Computed values

When Tl2Cu3(AsF6)F6 [R-3m] is calculated with r2SCAN+U+rVV10, the spin polarization of the current is -100 %. When LaCuON [P4/nmm] is calculated with r2SCAN, the spin polarization of the current is -100 %. When NaSr2WO6 [P21/c] is calculated with r2SCAN, the spin polarization of the current is -100 %.